| compound | symmetry | method | electron density of states mass [m_e] | effective density of conduction states at 300 K [per cm³] | distance to the next conduction band [eV] | hole mass [m_e] | hole density of states mass [m_e] | effective density of valence states at 300 K [per cm³] |
|---|---|---|---|---|---|---|---|---|
| Sn2(SO4)F2·H2O | P2_1/c, no. 14 | r2SCAN+rVV10 | 2.0 | 7.1e+19 | 0.00 | 3.6 | 3.8 | 1.8e+20 |